| formula | symmetry | theory | cell volume V (6 atoms) [Å³] |
|---|---|---|---|
| LiYbAs | P63/mmc | DFT-PBE | 120.0 |